crystal, space group, functional, B–O nearest-neighbor distance [Å], Ca–O nearest-neighbor distance [Å], Ca–Sb nearest-neighbor distance [Å]
Ca3SbBO3, P63/mmc, r²SCAN, 1.37, 2.36, 3.20